compound & space group & functional & remark & volume of the unit cell [Å³] & number of atoms in the cell \\
\hline
tetragonal Re$_3$Mn$_3$In$_2$C$_2$ & No. 99 & r²SCAN & not the ground state; doubtful & 139.2 & 10 \\